formula  space group  method  result
hexagonal CaPd2Ga3  P6/mmm  DFT (r2SCAN)  cell volume V (6 atoms) 106.1 Å³
monoclinic SnS2O7  Cc  DFT-PBE  cell volume V 759.2 Å³; number of atoms in the cell 40